Computed values

CsLa2Te3 (R3m)
functional: phonons alone in PBEsol, at 300 K
electron mean free path at 300 K: 5.5 nm

KSnC3Sb (P-3m1)
functional: r2SCAN
lowest principal value of ρe-ph at 300 K from the r2SCAN functional: 10.44 uOhm cm
r2SCAN electrical resistivity anisotropy ratio (max/min): 231.20
r2SCAN electron-phonon resistivity at 77 K in the Ziman approximation: 2.51 uOhm cm
r2SCAN phonon-limited TCR at 300 K: 0.539 % per K
Drude momentum relaxation time at T = 300 K calculated with r²SCAN: 39.3 fs
Drude plasma frequency calculated with r2SCAN: 2.82 eV

BiLi2Na (Fm-3m)
functional: r²SCAN+rVV10
density ρ: 4.92 g/cc
decomposition energy ΔEd (compound minus competing phases): -17 meV/atom
cohesive energy per atom: 2.33 eV per atom

B2BaO6Ti (P6_3/m), NSP calculation
functional: r²SCAN+rVV10
formation energy from the elements: -3.09 eV per atom

Hf3Mo3BAs2 (P-62m)
functional: r2SCAN
formation energy from the elements: -0.69 eV per atom

fluorite-type H2La, +1.5% [001] uniaxial strain
functional: PBE
min. optical phonon freq. at Γ (imag. as negative): 779.4 1/cm

BaNb3O9Sr2 (P4/mmm)
functional: PBE
density ρ: 5.975 g/cc
mean NN distance: 2.203 Å
lattice parameter along the a axis: 4.078 Å
c-axis lattice parameter: 12.29 Å
average of the 6 shortest interatomic distances from the Nb site: 2.042 Å

F–Si–O–Si(NH)–OCH3 dimers
functional: PBE
steric and strain contribution to the energy: 0.62 eV per dimer
IP: 4.28 eV

AgCu2In (P-6m2)
functional: r2SCAN
remark: doubtful
Fermi-surface average of vF: 10.16 10⁵ m/s

Pb4SeTe3 (Pm-3m)
functional: revPBE
remark: doubtful: so small a gap may close between the k-points
calculated bandgap: 0.04 eV

Al2CGe (P6_3/mmc)
functional: PBEsol
formation energy from the elements: -0.05 eV per atom

CdV2O4 (I41/amd)
functional: PBE
net magnetization: 0.00 μB per atom

CuTe2Y (R-3m)
functional: r2SCAN
volume per atom: 26.7 Å³/atom

Au2InPd (P3m1)
functional: PET-OMAD-S (machine-learned potential)
B0: 125 GPa

SiTi (Cmcm)
functional: PBEsol
intrinsic resistivity at 300 K: 15.2 uOhm cm
observed: SiTi (Pnma): resistivity 63 μΩ cm (298 K)

GdZn2 (Imma)
functional: r²SCAN+rVV10
B0: 70 GPa

Td-IrTaTe4, 2D form, 1 monolayer
functional: PET-OMat-S+D3(BJ) (machine-learned potential)
cleavage energy: 0.58 J m⁻²

fluorite-type PtAl2 (Fm-3m), at 1.5 GPa
functional: AM05
min. optical phonon freq. at Γ (imag. as negative): 248.9 1/cm

ZnFe2TcO6 (R3)
functional: r2SCAN
net magnetization: 0.30 μB per atom

BrF2GeK (P2_1/m)
functional: r2SCAN
formation energy from the elements: -2.14 eV per atom

BrN3Rb2 (Pmc2_1)
functional: r2SCAN
maximum zone-center phonon frequency without the nonanalytic correction: 2129 1/cm
dominant Raman peak position (120–400 cm⁻¹ window): 175 1/cm
differential Raman cross-section per unit volume of the most intense peak between 120 and 400 cm⁻¹: 115.5 10⁻⁹ per cm and steradian
Raman efficiency summed over all non-longitudinal modes between 120 and 400 cm⁻¹: 201.9 10⁻⁹ per cm and steradian
fraction of the full spectrum's integrated Raman intensity due to the strongest line from 120 to 400 cm⁻¹: 18 %

AuCaLiSn (F-43m)
functional: r2SCAN
net magnetization: 0.00 μB per atom

CuMo2N3(10-11) surface (P-6m2)
functional: r²SCAN+rVV10
γ_surf: 2.42 J m⁻²

AsGePa (P4/nmm)
functional: r2SCAN
lowest principal value of ρe-ph at 300 K from the r2SCAN functional: 36.60 uOhm cm
r2SCAN electrical resistivity anisotropy ratio (max/min): 1.34
r2SCAN electron-phonon resistivity at 77 K in the Ziman approximation: 8.73 uOhm cm
r2SCAN phonon-limited TCR at 300 K: 0.34 % per K
Drude momentum relaxation time at T = 300 K calculated with r²SCAN: 8.9 fs
Drude plasma frequency calculated with r2SCAN: 3.71 eV